First-principles data

ordered Ba0.25Sr0.75 (space group Fm-3m, no. 225) was studied in DFT-PBEsol, where its formation energy equals 0.0 eV per atom. Ca2Pt2Si (space group C2/c) was studied in DFT (r2SCAN), where its formation energy equals -1.1 eV per atom.